Crystal	Symmetry	Case	Theory	Largest lasting moment of a d shell in the paramagnet [μB]	Largest instantaneous moment of a d shell [μB]	Mass enhancement of the quasiparticles
Zr2VAl3	R-3m	uniaxial [0001] strain of +2.4%	PBEsol+DMFT	1.010	2.170	1.499